Computed values

With r²SCAN+rVV10 with HSE06 band edges, we obtain for CdCl₂(0001) grown on CaO(100) a valence offset (film less substrate) of -3.56 eV and a conduction offset (film less substrate) of -4.01 eV.
Calculations on MnFe₅ in #65 with r2SCAN yield an absorption of a small sphere in water (400 to 700 nm) of 16 μm²/μm³ and an absorption of a small sphere in water (700 to 1350 nm) of 7.1 μm²/μm³.